Simulation summary

[r²SCAN] magnesium deposited on InGaP2 (001): energy per unit interface area = -0.190 J/m2